Task: estimate the r²SCAN result for Sr2PtRuO6 in C2/m, no. 12.
Answer: calculated whole band gap of the insulating spin 0.78 eV

Q: What does r²SCAN+U give for Sr6Co2RuO12 in C2/m, no. 12?
A: The calculated whole band gap of the insulating spin is 1.41 eV.